DFT results

formula & symmetry & functional & result \\
\hline
LiBa2Pb6 & Fm-3m & DFT (r2SCAN) & distance to the convex hull 11 meV/atom; cohesive energy Ec 3.00 eV per atom; density of states at the Fermi energy 0.30 per eV per atom; unrenormalised electronic heat capacity coefficient 6.39 mJ/(mol K²); density 8.69 g/cm3; formation energy per atom including spin-orbit coupling -0.536 eV per atom \\
MoRu2 & C2/m & DFT (r2SCAN) & distance to the convex hull 53 meV/atom; cohesive energy Ec 6.07 eV per atom; density of states at the Fermi energy 0.75 per eV per atom; unrenormalised electronic heat capacity coefficient 5.31 mJ/(mol K²); density 11.62 g/cm3 \\